First-principles data

OSc4Y in No. 63, (100) face, OSc4Y-terminated, with OSc4Y beneath by r²SCAN → half the trace of the surface stress tensor (tensile positive) 0.5 N/m
MnSiO3 (manganese metasilicate) in No. 60, (010) face, MnO2-terminated, with Mn beneath by r2SCAN+U → half the trace of the surface stress tensor (tensile positive) 0.7 N/m
ScNi2Ga in Fm-3m, (110) surface, ending in ScNi2Ga over ScNi2Ga by r²SCAN → half the trace of the surface stress tensor (tensile positive) 2.7 N/m
Co4Ga5Mn in No. 123, (101) face, CoGa-terminated, with CoGa and MnGa beneath by r²SCAN → half the trace of the surface stress tensor (tensile positive) 1.8 N/m
Co5Ga6 in Immm, (101) surface, ending in half a plane of Co over 2 Ga by r²SCAN → half the trace of the surface stress tensor (tensile positive) 1.2 N/m
NiS6Ta3 in No. 182, (10-10) face, NiTa2S4-terminated, with Ta2S4 beneath by r²SCAN → half the trace of the surface stress tensor (tensile positive) -0.1 N/m
Ge2LaNi2Zr in No. 164, (0001) face, terminated by a half layer of La, with Ge beneath by r²SCAN → half the trace of the surface stress tensor (tensile positive) 1.8 N/m
ZnSe (zinc selenide) in No. 160, (11-20) face, ZnSe-terminated, with ZnSe beneath by r²SCAN → half the trace of the surface stress tensor (tensile positive) 0.2 N/m